Calculated properties

## As<sub>18</sub>Ge<sub>15</sub>Se<sub>67</sub> glass
r2SCAN meta-GGA results
remark: a learned potential made the glass
static dielectric constant ε<sub>0</sub>: 8.762

## Ga<sub>0.37</sub>Sn<sub>0.33</sub>Si<sub>0.3</sub>O<sub>1.815</sub> glass
r2SCAN meta-GGA results
remark: a learned potential made the glass
static dielectric constant ε<sub>0</sub>: 9.80

## Hf<sub>0.55</sub>Sr<sub>0.45</sub>O<sub>1.55</sub> glass
r2SCAN meta-GGA results
remark: a learned potential made the glass
static dielectric constant ε<sub>0</sub>: 14.821

## Al<sub>0.71</sub>Y<sub>0.18</sub>Si<sub>0.06</sub>P<sub>0.05</sub>O<sub>1.58</sub> glass
r2SCAN meta-GGA results
remark: a learned potential made the glass
static dielectric constant ε<sub>0</sub>: 9.889

## Si<sub>0.65</sub>P<sub>0.15</sub>Ca<sub>0.1</sub>Y<sub>0.1</sub>O<sub>1.925</sub> glass
r2SCAN meta-GGA results
remark: a learned potential made the glass
static dielectric constant ε<sub>0</sub>: 5.526

## In<sub>0.83</sub>Sn<sub>0.1</sub>Si<sub>0.07</sub>O<sub>1.585</sub> glass
r2SCAN meta-GGA results
remark: a learned potential made the glass
static dielectric constant ε<sub>0</sub>: 15.076

## amorphous As10Se90
r2SCAN meta-GGA results
remark: a learned potential made the glass
static dielectric constant ε<sub>0</sub>: 8.779

## Si<sub>0.55</sub>La<sub>0.35</sub>Al<sub>0.1</sub>O<sub>x</sub>N<sub>y</sub> glass (N/(N+O) = 0.34)
r2SCAN meta-GGA results
remark: a learned potential made the glass
static dielectric constant ε<sub>0</sub>: 13.550

## amorphous Si64La28Al8 oxynitride with 31% N
r2SCAN meta-GGA results
remark: a learned potential made the glass
static dielectric constant ε<sub>0</sub>: 12.856

## amorphous Si80Ca15Al5 oxynitride with 72% N
r2SCAN meta-GGA results
remark: a learned potential made the glass
static dielectric constant ε<sub>0</sub>: 9.32

## Sn<sub>0.32</sub>Zn<sub>0.29</sub>Ga<sub>0.25</sub>In<sub>0.14</sub>O<sub>1.515</sub> glass
r2SCAN meta-GGA results
remark: a learned potential made the glass
static dielectric constant ε<sub>0</sub>: 14.354

## amorphous Si66Ca34 oxynitride with 52% N
r2SCAN meta-GGA results
remark: a learned potential made the glass
static dielectric constant ε<sub>0</sub>: 9.967

## Si<sub>0.36</sub>Al<sub>0.28</sub>Sr<sub>0.2</sub>B<sub>0.16</sub>O<sub>1.58</sub> glass
r2SCAN meta-GGA results
remark: a learned potential made the glass
static dielectric constant ε<sub>0</sub>: 6.926

## Si<sub>0.74</sub>C<sub>0.2</sub>N<sub>0.06</sub> glass (2.515 g/cc)
r2SCAN meta-GGA results
remark: a learned potential made the glass
static dielectric constant ε<sub>0</sub>: 18.074

## Hf<sub>0.81</sub>Ti<sub>0.19</sub>O<sub>2</sub> glass
r2SCAN meta-GGA results
remark: a learned potential made the glass
static dielectric constant ε<sub>0</sub>: 21.565